Simulation summary

Co3Si, (100)-cut slab, roughly 8 angstroms thick by PBEsol+DMFT -> electronic heat capacity coefficient γ 43.44 mJ/(mol K²)